Simulation summary

1. CsNbB2O6 in Pmn21: r2SCAN meta-GGA volume of the unit cell 295.8 Å³, number of atoms in the cell 20
2. La₂GeCl₂ in R3̄m: r²SCAN+rVV10 volume of the unit cell (hexagonal axes, Z = 3) 459.0 Å³
3. α-GaPO₄: PBE+D3 volume of the unit cell 232.3 Å³, number of atoms in the cell 18, volume per atom 12.90 Å³
4. CuNi in P4/mmm: PET-OMat-S (machine-learned potential) volume of the unit cell (Z = 3) 67.41 Å³